Computed values

HSE06 run on tetragonal K₄IO₅ (I4) finished: maximum absolute local magnetic moment on O (atomic-sphere integration) = 0.17 μ_B